{"compound": "InLiGe2O6", "space_group": "C2/c, monoclinic", "method": "derived from HSE06, and from the Bethe-Salpeter equation (on r²SCAN's bands, from G0W0's gap), with any spin-orbit correction", "first bright exciton energy with spin-orbit correction [eV]": 5.08}